At the DFT-r2SCAN level, BaNiZnP4 (barium nickel zinc phosphide) (I-4m2) shows a volume of the unit cell (14 atoms) of 265.9 Å³ and a volume per atom of 18.99 Å³.
According to GFN1-xTB (tight binding), CuAg3Cl4 (P-43m) has a unit-cell volume (Z = 1) of 205.0 Å³.
At the DFT (LDA) level, MgCd4S5 (magnesium cadmium sulfide) (I-4m2) shows a unit cell volume of 480.0 Å³ and a number of formula units Z of 2.
At the EAM (force field) level, the Ta-Pd compound Ta4Pd (I4/m) shows a cell volume of 178.9 Å³ and a number of atoms in the cell of 10.